MACE-MPA-0 (machine-learned potential) predicts that ordered Sr₀.₈₇₅Ca₀.₁₂₅ZrO₃ (space group Pm-3m) has a cell volume V (40 atoms) of 589.3 Å³. DFT-r2SCAN gives NbRuIn₂Sn₃ (space group R3m) a cell volume V (hexagonal axes, 63 atoms) of 1427 Å³ and a volume per atom of 22.65 Å³. MACE-MPA-0 (machine-learned potential) predicts that ordered Mg₀.₁₂₅Zn₀.₈₇₅S (space group P3m1) has a cell volume V (16 atoms) of 329.8 Å³. DFT-r2SCAN predicts that Sc₆Zn₅Ga (space group Cmmm) has a cell volume V of 443.8 Å³, a number of atoms in the cell of 24 and a volume per atom of 18.49 Å³. DFT-HSE06 predicts that Sc2CS (space group R-3m) has a cell volume V (hexagonal axes, Z = 3) of 182.0 Å³. DFT-r2SCAN gives Y5C3P (space group C2/m) a cell volume V of 720.4 Å³ and a number of formula units Z of 4. r²SCAN+rVV10 predicts that senarmontite (diantimony trioxide) has a cell volume V (80 atoms) of 1366 Å³. DFT-PBEsol predicts that V₂MoSi (space group Ama2) has a cell volume V of 210.2 Å³ and a number of atoms in the cell of 16. SevenNet-0 (machine-learned potential) predicts that CsTlSnCl₅Br (space group Imm2) has a cell volume V (18 atoms) of 613.7 Å³. DFT-PBE gives Ti4Pt3NiSi8 (space group Pm) a cell volume V of 245.6 Å³, a number of formula units Z of 1 and a volume per atom of 15.35 Å³. DFT-r2SCAN predicts that Mg2CuAu9 (space group P4/mmm) has a cell volume V (12 atoms) of 202.7 Å³. PET-OMat-S (machine-learned potential) predicts that corundum-type vanadium trioxide (remark: doubtful: it relaxed to a cell whose proportions differ from the given one's by over 8%) has a cell volume V (hexagonal axes) of 321.8 Å³ and a number of formula units Z of 6. MACE-MPA-0 (machine-learned potential) predicts that Ag3P (space group Pmmn) has a cell volume V of 139.5 Å³ and a number of formula units Z of 2. DFT-PBEsol predicts that MgLa₂Co₂ (space group C2/m) (remark: doubtful: it relaxed to a cell whose proportions differ from the given one's by over 8%) has a cell volume V (Z = 2) of 209.5 Å³. DFT-PBE predicts that vacancy-ordered double perovskite potassium bromoplatinate (space group Fm-3m) has a cell volume V (36 atoms) of 1181 Å³. PET-OMat-S (machine-learned potential) gives Mn₂PdAu₃ (space group Cmmm) (remark: doubtful: it relaxed to a cell whose proportions differ from the given one's by over 8%) a cell volume V of 197.8 Å³ and a number of formula units Z of 2.